* spinel Ni2GeO4: r2SCAN+U rms displacement along one axis at 298 K (Ni) 0.062 Å, rms displacement along one axis at 298 K (Ge) 0.055 Å, rms displacement along one axis at 298 K (O) 0.068 Å
* CaSi2B2O8 (P-1, #2): r2SCAN rms displacement along one axis at 298 K (Ca) 0.096 Å, rms displacement along one axis at 298 K (Si) 0.055 Å, rms displacement along one axis at 298 K (B) 0.061 Å, rms displacement along one axis at 298 K (O) 0.060 Å
* TaSbF10 (P-1): r2SCAN+rVV10 rms displacement along one axis at 298 K (Ta) 0.116 Å, rms displacement along one axis at 298 K (Sb) 0.113 Å, rms displacement along one axis at 298 K (F) 0.158 Å
* rock salt SrS: r2SCAN+rVV10 rms displacement along one axis at 298 K (Sr) 0.090 Å, rms displacement along one axis at 298 K (S) 0.092 Å
* La2OTe2 (Ibam, #72): r2SCAN+rVV10 rms displacement along one axis at 298 K (La) 0.095 Å, rms displacement along one axis at 298 K (O) 0.102 Å, rms displacement along one axis at 298 K (Te) 0.102 Å
* AgCuSc2O4 (P-6m2, #187): r2SCAN rms displacement along one axis at 298 K (Ag) 0.110 Å, rms displacement along one axis at 298 K (Cu) 0.120 Å, rms displacement along one axis at 298 K (Sc) 0.075 Å, rms displacement along one axis at 298 K (O) 0.077 Å
* CdBeSe2 (Pmc2_1, #26): r2SCAN rms displacement along one axis at 298 K (Cd) 0.119 Å, rms displacement along one axis at 298 K (Be) 0.110 Å, rms displacement along one axis at 298 K (Se) 0.098 Å
* TlAgS (Pnma, #62): r2SCAN rms displacement along one axis at 298 K (Tl) 0.176 Å, rms displacement along one axis at 298 K (Ag) 0.181 Å, rms displacement along one axis at 298 K (S) 0.161 Å
* FeVF6 (R-3, #148): r2SCAN+U rms displacement along one axis at 298 K (Fe) 0.078 Å, rms displacement along one axis at 298 K (V) 0.075 Å, rms displacement along one axis at 298 K (F) 0.109 Å
* Ba2Si5N8 (Pmn21): r2SCAN rms displacement along one axis at 298 K (Ba) 0.074 Å, rms displacement along one axis at 298 K (Si) 0.052 Å, rms displacement along one axis at 298 K (N) 0.068 Å
* CrTi6O12 (P-1, #2): r2SCAN+U rms displacement along one axis at 298 K (Cr) 0.056 Å, rms displacement along one axis at 298 K (Ti) 0.066 Å, rms displacement along one axis at 298 K (O) 0.075 Å
* Cu2MoSe4 (I-42m, #121): r2SCAN+rVV10 rms displacement along one axis at 298 K (Cu) 0.123 Å, rms displacement along one axis at 298 K (Mo) 0.092 Å, rms displacement along one axis at 298 K (Se) 0.117 Å
* LaCoGe2 (Cmcm): r2SCAN rms displacement along one axis at 298 K (La) 0.077 Å, rms displacement along one axis at 298 K (Co) 0.084 Å, rms displacement along one axis at 298 K (Ge) 0.085 Å
* LiTaO2 (P6_3/mmc, #194): r2SCAN rms displacement along one axis at 298 K (Li) 0.112 Å, rms displacement along one axis at 298 K (Ta) 0.043 Å, rms displacement along one axis at 298 K (O) 0.062 Å
* Ru2CrGe (Fm-3m, #225): r2SCAN rms displacement along one axis at 298 K (Ru) 0.052 Å, rms displacement along one axis at 298 K (Cr) 0.055 Å, rms displacement along one axis at 298 K (Ge) 0.060 Å
* SrGaGe (P6_3/mmc, #194): r2SCAN rms displacement along one axis at 298 K (Sr) 0.099 Å, rms displacement along one axis at 298 K (Ga) 0.110 Å, rms displacement along one axis at 298 K (Ge) 0.096 Å
* Y9In3N2 (P-3m1): r2SCAN rms displacement along one axis at 298 K (Y) 0.090 Å, rms displacement along one axis at 298 K (In) 0.090 Å, rms displacement along one axis at 298 K (N) 0.083 Å
* Ni6O7 (P-1, #2): r2SCAN+U rms displacement along one axis at 298 K (Ni) 0.061 Å, rms displacement along one axis at 298 K (O) 0.070 Å
* AgAlSiO4 (I-4, #82): r2SCAN rms displacement along one axis at 298 K (Ag) 0.123 Å, rms displacement along one axis at 298 K (Al) 0.078 Å, rms displacement along one axis at 298 K (Si) 0.078 Å, rms displacement along one axis at 298 K (O) 0.099 Å
* MgIn2Se4 (R-3m, #166): r2SCAN+rVV10 rms displacement along one axis at 298 K (Mg) 0.134 Å, rms displacement along one axis at 298 K (In) 0.118 Å, rms displacement along one axis at 298 K (Se) 0.116 Å
* AgIn4SbSe8 (R3m, #160): r2SCAN+rVV10 rms displacement along one axis at 298 K (Ag) 0.164 Å, rms displacement along one axis at 298 K (In) 0.144 Å, rms displacement along one axis at 298 K (Sb) 0.140 Å, rms displacement along one axis at 298 K (Se) 0.129 Å
* Cd2Os(CN)6 (P-31m, #162): r2SCAN rms displacement along one axis at 298 K (Cd) 0.105 Å, rms displacement along one axis at 298 K (Os) 0.086 Å, rms displacement along one axis at 298 K (C) 0.105 Å, rms displacement along one axis at 298 K (N) 0.130 Å
* CuMg3Sn2S8 (Imm2, #44): r2SCAN rms displacement along one axis at 298 K (Cu) 0.113 Å, rms displacement along one axis at 298 K (Mg) 0.108 Å, rms displacement along one axis at 298 K (Sn) 0.097 Å, rms displacement along one axis at 298 K (S) 0.097 Å
* Rb2PdP2 (Cmcm, #63): r2SCAN+rVV10 rms displacement along one axis at 298 K (Rb) 0.156 Å, rms displacement along one axis at 298 K (Pd) 0.122 Å, rms displacement along one axis at 298 K (P) 0.132 Å